Calculated properties

Formula; Symmetry; Case; measured; Method; Remark; Result
PdAu2; R-3m; -; -; DFT (r2SCAN); -; volume 16.6 Å³/atom
Ca2Cu2Zn; C2/c; -; -; DFT (r2SCAN); -; "mean Bader basin volume (Ca) 15.1 Å³; mean Bader basin volume (Cu) 23.8 Å³; mean Bader basin volume (Zn) 25.4 Å³"
Mn4Ca4P4CN3; I4mm; -; -; DFT (PBEsol); -; "transverse speed of sound in a polycrystal 4.056 km/s; elastic Debye temperature 562.7 K"
ZnMg5O6; P-4m2; -; -; mBEEF; -; energy of formation -2.65 eV/atom
Al2Zr4CN; P-3m1; -; -; DFT (r2SCAN); -; mean interband ε2 from 800 to 2500 nm 25
AgCu2F4; C2/c; -; -; DFT (r2SCAN); -; "shear modulus 10.7 GPa; Young's modulus 30.3 GPa; Poisson ratio 0.42; density 5.91 g/cm³; hydrostatic bulk modulus 48.7 GPa"
BaGeSe2; C2/c; -; -; hybrid DFT (HSE06); -; calculated band gap 2.17 eV
Th3Si2; P4/mbm; -; formation enthalpy -0.5906 eV/atom (tetragonal, 298 K); hybrid DFT (HSE06); -; energy of formation -0.77 eV/atom
CaSrSb; I4/mmm; positive charge carriers (holes); -; r2SCAN+SOC; The undoped crystal's own electrons and holes change the coefficient by 10 μV/K or more up to 10¹⁸ per cm³ at 300 K, up to 10²⁰ at 600 K and up to 10²¹ at 900 K, and the second set's often at heavier doping and lower temperature too. Those values, of which some even have their sign reversed, hang on the gap, and on giving electrons and holes the same relaxation time. r2SCAN usually makes a gap too narrow; "Seebeck coefficient at 900 K (doping 1e+18 per cm³) -197 μV/K; Seebeck coefficient at 900 K (doping 1e+19 per cm³) -188 μV/K; Seebeck coefficient at 900 K (doping 1e+21 per cm³) 132 μV/K"
R-3m NaYS2(0001) on Pm-3m BaSnO3(100), fit 3; -; -; -; r2SCAN+rVV10 with HSE06 band edges; -; "valence offset (film less substrate) 1.05 eV; conduction offset (film less substrate) 1.65 eV"
HgZnS2; Pm; neutral S vacancy (site 5 of 6), 24-atom cell; -; DFT (r2SCAN); -; "mean outward shift of the defect site's first shell of neighbours -0.329 Å; largest shift of a host atom 0.654 Å"
AgRbCs4O2Te; P4/mmm; -; -; DFT (PBEsol); doubtful; static permittivity 10.7